* CoAuO2 in R-3m: r²SCAN+U volume of the conventional unit cell (hexagonal axes) 131.9 Å³, number of formula units Z 3, volume per atom 10.99 Å³
* Sm11Ni4In9 in Cmmm: GGA-PBE volume of the conventional unit cell (48 atoms) 1206 Å³
* MAX-phase Ti2GaN: r²SCAN+D3 volume of the conventional unit cell 101.5 Å³, number of formula units Z 2, volume per atom 12.69 Å³
* Zn2Ga3AlO8 in R-3m: GGA-PBEsol volume of the conventional unit cell (hexagonal axes) 427.3 Å³, number of formula units Z 3, volume per atom 10.17 Å³